First-principles data

With r2SCAN, we obtain for LaNiO2 (P4/mmm) a spin magnetic moment μS on the nickel atom of 0.98 μB.